{"formula": "AgGa5Se4S4", "sg": "P-42m", "xc": "HSE06 with spin–orbit coupling", "intrinsic conductivity per unit relaxation time (σ/τ) at T = 900 K [×10¹⁸ per Ω m s]": 0.00083}
{"formula": "Zn3Te2Se", "sg": "Cc", "xc": "r2SCAN with spin–orbit coupling", "intrinsic conductivity per unit relaxation time (σ/τ) at T = 900 K [×10¹⁸ per Ω m s]": 0.00027}
{"formula": "SrYAuTe3", "sg": "P2_1/m, monoclinic", "xc": "r2SCAN with spin–orbit coupling", "remark": "The undoped crystal's own electrons and holes change the coefficient by 10 μV/K or more up to 10¹⁸ per cm³ at 600 K and up to 10¹⁹ at 900 K, and the second set's often at heavier doping and lower temperature too. Those values hang on the gap, and on giving electrons and holes the same relaxation time. r2SCAN usually makes a gap too narrow. HSE06 gives these bands a gap of 0.79 eV", "intrinsic conductivity per unit relaxation time (σ/τ) at T = 300 K [×10¹⁸ per Ω m s]": 9.5e-05, "intrinsic conductivity per unit relaxation time (σ/τ) at T = 600 K [×10¹⁸ per Ω m s]": 0.030, "intrinsic conductivity per unit relaxation time (σ/τ) at T = 900 K [×10¹⁸ per Ω m s]": 0.27}
{"formula": "RbAu3Se2", "sg": "P-3m1, trigonal", "xc": "r2SCAN with spin–orbit coupling", "a-axis electrical conductivity per relaxation time σ/τ of the undoped material at 900 K [×10¹⁸ per Ω m s]": 0.0017, "relaxation-time-normalized electrical conductivity of the undoped crystal parallel to the c axis at 900 K [×10¹⁸ per Ω m s]": 0.00089}
{"formula": "Cd3ZnO4", "sg": "Pmn2_1, orthorhombic", "xc": "r2SCAN with spin–orbit coupling", "remark": "The undoped crystal's own electrons and holes change the coefficient by 10 μV/K or more up to 10¹⁸ per cm³ at 300 K, up to 10¹⁹ at 600 K and up to 10²⁰ at 900 K, and the second set's often at heavier doping and lower temperature too. Those values, of which some even have their sign reversed, hang on the gap, and on giving electrons and holes the same relaxation time. r2SCAN usually makes a gap too narrow. HSE06 gives these bands a gap of 1.29 eV", "relaxation-time-normalized electrical conductivity of the undoped crystal parallel to the c axis at 300 K [×10¹⁸ per Ω m s]": 0.011, "relaxation-time-normalized electrical conductivity of the undoped crystal parallel to the c axis at 600 K [×10¹⁸ per Ω m s]": 0.37, "relaxation-time-normalized electrical conductivity of the undoped crystal parallel to the c axis at 900 K [×10¹⁸ per Ω m s]": 1.4}
{"formula": "WMo2Se4S2", "sg": "P3m1, trigonal", "xc": "HSE06 with spin–orbit coupling", "intrinsic conductivity per unit relaxation time (σ/τ) at T = 600 K [×10¹⁸ per Ω m s]": 0.00011, "intrinsic conductivity per unit relaxation time (σ/τ) at T = 900 K [×10¹⁸ per Ω m s]": 0.0076}
{"formula": "La2Te2S", "sg": "Cmc2_1, orthorhombic", "xc": "HSE06 with spin–orbit coupling", "intrinsic conductivity per unit relaxation time (σ/τ) at T = 900 K [×10¹⁸ per Ω m s]": 0.00020}
{"formula": "Ag2Ga2Te3S", "sg": "C2, monoclinic", "xc": "r2SCAN with spin–orbit coupling", "remark": "The undoped crystal's own electrons and holes change the coefficient by 10 μV/K or more up to 10¹⁸ per cm³ at 900 K, and the second set's often at heavier doping and lower temperature too. Those values hang on the gap, and on giving electrons and holes the same relaxation time. r2SCAN usually makes a gap too narrow. HSE06 gives these bands a gap of 1.32 eV", "intrinsic electrical conductivity in the most conductive direction divided by the relaxation time at 600 K [×10¹⁸ per Ω m s]": 0.00072, "intrinsic electrical conductivity in the most conductive direction divided by the relaxation time at 900 K [×10¹⁸ per Ω m s]": 0.024, "undoped conductivity-to-relaxation-time ratio in the second most conductive principal direction at 600 K [×10¹⁸ per Ω m s]": 0.00062, "undoped conductivity-to-relaxation-time ratio in the second most conductive principal direction at 900 K [×10¹⁸ per Ω m s]": 0.020, "relaxation-time-normalized conductivity at 600 K (undoped, third-highest principal value) [×10¹⁸ per Ω m s]": 0.00058, "relaxation-time-normalized conductivity at 900 K (undoped, third-highest principal value) [×10¹⁸ per Ω m s]": 0.019}
{"formula": "CuGaTeS", "sg": "Cc, monoclinic", "xc": "HSE06 with spin–orbit coupling", "intrinsic electrical conductivity in the most conductive direction divided by the relaxation time at 900 K [×10¹⁸ per Ω m s]": 0.00029, "undoped conductivity-to-relaxation-time ratio in the second most conductive principal direction at 900 K [×10¹⁸ per Ω m s]": 0.00024, "relaxation-time-normalized conductivity at 900 K (undoped, third-highest principal value) [×10¹⁸ per Ω m s]": 0.00022}
{"formula": "Ba2Zn2Bi2O", "sg": "P63/mmc", "xc": "r2SCAN with spin–orbit coupling", "remark": "The undoped crystal's own electrons and holes change the coefficient by 10 μV/K or more up to 10¹⁸ per cm³ at 300 K, up to 10¹⁹ at 600 K and up to 10²⁰ at 900 K, and the second set's often at heavier doping and lower temperature too. Those values, of which some even have their sign reversed, hang on the gap, and on giving electrons and holes the same relaxation time. r2SCAN can close a real gap", "intrinsic conductivity per unit relaxation time (σ/τ) at T = 300 K [×10¹⁸ per Ω m s]": 0.38, "intrinsic conductivity per unit relaxation time (σ/τ) at T = 600 K [×10¹⁸ per Ω m s]": 1.3, "intrinsic conductivity per unit relaxation time (σ/τ) at T = 900 K [×10¹⁸ per Ω m s]": 2.9}
{"formula": "NbO2 (niobium dioxide)", "sg": "P2_1/c, monoclinic", "xc": "HSE06 with spin–orbit coupling", "intrinsic conductivity per unit relaxation time (σ/τ) at T = 600 K [×10¹⁸ per Ω m s]": 0.00013, "intrinsic conductivity per unit relaxation time (σ/τ) at T = 900 K [×10¹⁸ per Ω m s]": 0.011}
{"formula": "Cd2BeO3", "sg": "Cmc2_1, orthorhombic", "xc": "r2SCAN with spin–orbit coupling", "remark": "The undoped crystal's own electrons and holes change the coefficient by 10 μV/K or more up to 10¹⁸ per cm³ at 900 K, and the second set's often at heavier doping and lower temperature too. Those values hang on the gap, and on giving electrons and holes the same relaxation time. r2SCAN usually makes a gap too narrow. HSE06 gives these bands a gap of 2.15 eV", "a-axis electrical conductivity per relaxation time σ/τ of the undoped material at 900 K [×10¹⁸ per Ω m s]": 0.0074, "intrinsic electrical conductivity in the b direction divided by the relaxation time at 900 K [×10¹⁸ per Ω m s]": 0.0079, "relaxation-time-normalized electrical conductivity of the undoped crystal parallel to the c axis at 900 K [×10¹⁸ per Ω m s]": 0.0080}
{"formula": "AgCuIn2Te4", "sg": "I-4, tetragonal", "xc": "r2SCAN with spin–orbit coupling", "remark": "The undoped crystal's own electrons and holes change the coefficient by 10 μV/K or more up to 10¹⁸ per cm³ at 600 K and up to 10¹⁹ at 900 K, and the second set's often at heavier doping and lower temperature too. Those values, of which some even have their sign reversed, hang on the gap, and on giving electrons and holes the same relaxation time. r2SCAN usually makes a gap too narrow. HSE06 gives these bands a gap of 0.75 eV", "intrinsic conductivity per unit relaxation time (σ/τ) at T = 300 K [×10¹⁸ per Ω m s]": 0.0034, "intrinsic conductivity per unit relaxation time (σ/τ) at T = 600 K [×10¹⁸ per Ω m s]": 0.15, "intrinsic conductivity per unit relaxation time (σ/τ) at T = 900 K [×10¹⁸ per Ω m s]": 0.62}
{"formula": "In2Te2S", "sg": "I4_1md, tetragonal", "xc": "HSE06 with spin–orbit coupling", "intrinsic conductivity per unit relaxation time (σ/τ) at T = 900 K [×10¹⁸ per Ω m s]": 9.4e-05}
{"formula": "brownmillerite barium indate", "xc": "r2SCAN with spin–orbit coupling", "intrinsic conductivity per unit relaxation time (σ/τ) at T = 900 K [×10¹⁸ per Ω m s]": 0.00094}
{"formula": "Zr3TiS8", "sg": "R-3m, rhombohedral", "xc": "HSE06 with spin–orbit coupling", "a-axis electrical conductivity per relaxation time σ/τ of the undoped material at 900 K [×10¹⁸ per Ω m s]": 0.0049, "relaxation-time-normalized electrical conductivity of the undoped crystal parallel to the c axis at 900 K [×10¹⁸ per Ω m s]": 0.0042}
{"formula": "Ca2Sc2Si2O", "sg": "I4/mmm, tetragonal", "xc": "r2SCAN with spin–orbit coupling", "remark": "The undoped crystal's own electrons and holes change the coefficient by 10 μV/K or more up to 10²⁰ per cm³ at 300 K, up to 10²⁰ at 600 K and up to 10²¹ at 900 K, and the second set's often at heavier doping and lower temperature too. Those values, of which some even have their sign reversed, hang on the overlap, and on giving electrons and holes the same relaxation time. r2SCAN can close a real gap", "a-axis electrical conductivity per relaxation time σ/τ of the undoped material at 300 K [×10¹⁸ per Ω m s]": 39, "a-axis electrical conductivity per relaxation time σ/τ of the undoped material at 600 K [×10¹⁸ per Ω m s]": 42, "a-axis electrical conductivity per relaxation time σ/τ of the undoped material at 900 K [×10¹⁸ per Ω m s]": 47, "relaxation-time-normalized electrical conductivity of the undoped crystal parallel to the c axis at 300 K [×10¹⁸ per Ω m s]": 24, "relaxation-time-normalized electrical conductivity of the undoped crystal parallel to the c axis at 600 K [×10¹⁸ per Ω m s]": 26, "relaxation-time-normalized electrical conductivity of the undoped crystal parallel to the c axis at 900 K [×10¹⁸ per Ω m s]": 28}
{"formula": "Bi4Te3S3", "sg": "R3m, rhombohedral", "xc": "HSE06 with spin–orbit coupling", "intrinsic conductivity per unit relaxation time (σ/τ) at T = 300 K [×10¹⁸ per Ω m s]": 0.46, "intrinsic conductivity per unit relaxation time (σ/τ) at T = 600 K [×10¹⁸ per Ω m s]": 1.3, "intrinsic conductivity per unit relaxation time (σ/τ) at T = 900 K [×10¹⁸ per Ω m s]": 2.2}
{"formula": "CaCdGe", "sg": "P-62m", "xc": "HSE06 with spin–orbit coupling", "intrinsic conductivity per unit relaxation time (σ/τ) at T = 300 K [×10¹⁸ per Ω m s]": 13, "intrinsic conductivity per unit relaxation time (σ/τ) at T = 600 K [×10¹⁸ per Ω m s]": 15, "intrinsic conductivity per unit relaxation time (σ/τ) at T = 900 K [×10¹⁸ per Ω m s]": 20}
{"formula": "SrCaSn2Te4", "sg": "P2/m, monoclinic", "xc": "HSE06 with spin–orbit coupling", "intrinsic electrical conductivity in the most conductive direction divided by the relaxation time at 900 K [×10¹⁸ per Ω m s]": 0.00099, "undoped conductivity-to-relaxation-time ratio in the second most conductive principal direction at 900 K [×10¹⁸ per Ω m s]": 0.00095, "relaxation-time-normalized conductivity at 900 K (undoped, third-highest principal value) [×10¹⁸ per Ω m s]": 0.00038}
{"formula": "GaSiTe3", "sg": "P-31m, trigonal", "xc": "HSE06 with spin–orbit coupling", "a-axis electrical conductivity per relaxation time σ/τ of the undoped material at 300 K [×10¹⁸ per Ω m s]": 0.00084, "a-axis electrical conductivity per relaxation time σ/τ of the undoped material at 600 K [×10¹⁸ per Ω m s]": 0.13, "a-axis electrical conductivity per relaxation time σ/τ of the undoped material at 900 K [×10¹⁸ per Ω m s]": 0.90, "relaxation-time-normalized electrical conductivity of the undoped crystal parallel to the c axis at 300 K [×10¹⁸ per Ω m s]": 0.00037, "relaxation-time-normalized electrical conductivity of the undoped crystal parallel to the c axis at 600 K [×10¹⁸ per Ω m s]": 0.063, "relaxation-time-normalized electrical conductivity of the undoped crystal parallel to the c axis at 900 K [×10¹⁸ per Ω m s]": 0.55}
{"formula": "AlSiP", "sg": "R3m, rhombohedral", "xc": "HSE06 with spin–orbit coupling", "a-axis electrical conductivity per relaxation time σ/τ of the undoped material at 900 K [×10¹⁸ per Ω m s]": 0.00044, "relaxation-time-normalized electrical conductivity of the undoped crystal parallel to the c axis at 900 K [×10¹⁸ per Ω m s]": 8e-05}
{"formula": "Sc2S3 (scandium(III) sulfide)", "sg": "C2/m, monoclinic", "xc": "r2SCAN with spin–orbit coupling", "intrinsic electrical conductivity in the most conductive direction divided by the relaxation time at 600 K [×10¹⁸ per Ω m s]": 2.9e-05, "intrinsic electrical conductivity in the most conductive direction divided by the relaxation time at 900 K [×10¹⁸ per Ω m s]": 0.0037, "undoped conductivity-to-relaxation-time ratio in the second most conductive principal direction at 600 K [×10¹⁸ per Ω m s]": 2.4e-05, "undoped conductivity-to-relaxation-time ratio in the second most conductive principal direction at 900 K [×10¹⁸ per Ω m s]": 0.0032, "relaxation-time-normalized conductivity at 600 K (undoped, third-highest principal value) [×10¹⁸ per Ω m s]": 2.2e-05, "relaxation-time-normalized conductivity at 900 K (undoped, third-highest principal value) [×10¹⁸ per Ω m s]": 0.0031}
{"formula": "nevskite (bismuth monoselenide)", "xc": "r2SCAN with spin–orbit coupling", "remark": "The undoped crystal's own electrons and holes change the coefficient by 10 μV/K or more up to 10²⁰ per cm³ at 300 K, up to 10²⁰ at 600 K and up to 10²¹ at 900 K, and the second set's often at heavier doping and lower temperature too. Those values, of which some even have their sign reversed, hang on the overlap, and on giving electrons and holes the same relaxation time. r2SCAN can close a real gap. HSE06 gives these bands no gap", "intrinsic conductivity per unit relaxation time (σ/τ) at T = 300 K [×10¹⁸ per Ω m s]": 7.1, "intrinsic conductivity per unit relaxation time (σ/τ) at T = 600 K [×10¹⁸ per Ω m s]": 12, "intrinsic conductivity per unit relaxation time (σ/τ) at T = 900 K [×10¹⁸ per Ω m s]": 16}